Q: What does r²SCAN give for K4MgPu3O12 (Im-3m)?
A: The total magnetic moment is 6.0 μB/formula unit.

Task: estimate the r²SCAN result for YCr4Mn3O12 (Im-3) (remark: another spin order may be lower).
Answer: total magnetic moment 24.0 μB per formula unit

Q: What does HSEsol give for Ag4Zn7In4SnTe16 (I-4)?
A: The magnetic moment per formula unit is 0.00 μB.

Task: estimate the HSE result for chalcopyrite CuGaS2.
Answer: magnetic moment 0.00 μB per formula unit

Q: What does GGA-PBE give for PbFe2O4 (Cc)?
A: The magnetic moment is 0.00 μB/formula unit.

Q: What does HSE give for cubic SrHfO3 (Pm-3m)?
A: The total magnetic moment is 0.00 μB per formula unit.

Q: What does r²SCAN give for V2Ag5O6 (P-31m) (remark: another spin order may be lower)?
A: The net moment is 1.88 μB/formula unit.

Task: estimate the r²SCAN result for NaNbSiO5 (Cc).
Answer: total spin moment 0.00 μB per formula unit

Q: What does r2SCAN+rVV10 give for Ag8MnSn3Te4S8 (Fmm2) (remark: the magnetic order is undecided)?
A: The net moment per formula unit is 3.00 μB.

Q: What does r²SCAN give for MgTi3N4 (I4/mmm)?
A: The magnetic moment is 0.00 μB/formula unit.

Task: estimate the r²SCAN result for NiIn2S4 (I-4) (remark: another spin order may be lower).
Answer: magnetic moment per formula unit 2.00 μB

Q: What does r2SCAN+U+rVV10 give for K2Tl2CrCl6 (C2/m)?
A: The total magnetic moment per formula unit is 4.00 μ_B.

Q: What does r2SCAN+SOC give for VAg6In (P4/mmm) (remark: not the ground state)?
A: The magnetic moment is 3.29 μB/formula unit.

Task: estimate the r²SCAN result for Ta2Nb3 (Fmmm).
Answer: magnetic moment 0.00 μB/formula unit

Q: What does r2SCAN+rVV10 give for CsCoS2 (C2/m)?
A: The net magnetic moment is 0.00 μB/formula unit.

Q: What does r2SCAN+U give for KFe2Cr2O7 (P312)?
A: The magnetic moment per formula unit is 0.00 μB.

Task: estimate the r²SCAN result for SiP2 (Pnnm).
Answer: total magnetic moment per formula unit 0.00 μ_B

Task: estimate the r2SCAN+rVV10 result for Y3Os8B6 (Fmmm).
Answer: total spin moment 0.00 μB/formula unit

Task: estimate the mTASK result for Mn2CoAl (P4mm).
Answer: total spin moment 8.82 μB per formula unit

Q: What does r²SCAN give for Na3PO4 (P-43n)?
A: The magnetic moment is 0.00 μB/formula unit.

Task: estimate the r²SCAN result for AcAl2H (P3m1).
Answer: total magnetic moment per formula unit 0.00 μB

Task: estimate the r²SCAN result for KTl3UO5 (P2_1/m).
Answer: net magnetic moment 0.00 μB/formula unit

Task: estimate the r²SCAN result for Ca3AuN (Pm-3m).
Answer: total magnetic moment 0.00 μB per formula unit

Task: estimate the r2SCAN+U result for Cu3(PO4)2 (P2_1/c).
Answer: net moment 0.00 μB/formula unit